Simulation summary

Calculations on In2Sn2S3 (#15) with r2SCAN+rVV10 yield a R at λ = 450 nm of 50 %, a R at λ = 550 nm of 48 %, a R at λ = 633 nm of 47 % and a R at λ = 650 nm of 47 %.

Calculations on Ca2ZnIn8 (#123) with r2SCAN yield a R at λ = 450 nm of 77 %, a R at λ = 550 nm of 77 %, a R at λ = 633 nm of 81 % and a R at λ = 650 nm of 82 %.